Simulation summary

PET-OMAD-S (machine-learned potential) gives ordered Si₀.₂₅Ge₀.₇₅ (P3m1) a volume of the unit cell (4 atoms) of 87.81 Å³.

SCAN+rVV10 predicts that CaBO₃ (P1) has a unit-cell volume of 117.6 Å³ and a number of atoms in the cell of 10.

r2SCAN predicts that ThIr₂B₂ (Fddd) has a unit-cell volume of 604.4 Å³ and a number of atoms in the cell of 40.

rev-vdW-DF2 gives ZrPdAuIn (F-43m) a unit cell volume of 297.0 Å³ and a number of formula units Z of 4.

PET-MAD-S 1.6+D3(BJ) (machine-learned potential) predicts that Cs₂NaGaBr₆ (Fm-3m) has a cell volume of 1270 Å³ and a number of atoms in the cell of 40.

optB88-vdW gives CsAgC2 (P4/mmm) a volume of the unit cell of 121.4 Å³ and a number of atoms in the cell of 4.

vdW-DF-cx predicts that Hf₅Pd₃ (P4/mmm) has a conventional cell volume (8 atoms) of 148.8 Å³.

MACE-MPA-0 (a learned potential that was trained on PBE), at its own relaxed structure and not DFT's gives hexagonal Laves phase HfAl₂ a unit cell volume (Z = 4) of 208.6 Å³.

PET-OMAD-S (machine-learned potential) predicts that Ag₃In₃Te₅Se (Cm) has a unit cell volume (Z = 2) of 609.4 Å³ and a volume per atom of 25.39 Å³.

PET-OMAD-S (machine-learned potential) predicts that Au₂Pd₃Sn₂ (C2/m) has a unit cell volume (Z = 2) of 239.1 Å³ and a volume per atom of 17.08 Å³.

r2SCAN gives Cu5Zn4Te3O18 (C2/c) a cell volume V (120 atoms) of 1345 Å³.

PBE+D3(BJ) gives HfSnS₄ (P2/m) a unit cell volume (Z = 1) of 133.2 Å³ and a volume per atom of 22.20 Å³.

r²SCAN+rVV10 predicts that K₂NiOsO₆ (Fm-3m) has a volume of the conventional unit cell (40 atoms) of 470.0 Å³.

r²SCAN+D3(BJ) gives ordered Hf₀.₅Zr₀.₅S₁.₂₅Se₀.₇₅ (Pm) a cell volume (12 atoms) of 283.0 Å³.

CHGNet 0.3.0 (machine-learned potential) gives CuPt-ordered In₀.₅Al₀.₅P a volume of the conventional unit cell (hexagonal axes) of 276.7 Å³ and a number of atoms in the cell of 12.

MACE-MPA-0 (machine-learned potential) gives Co₁₀CuNi (Cm) a unit-cell volume of 263.5 Å³ and a number of atoms in the cell of 24.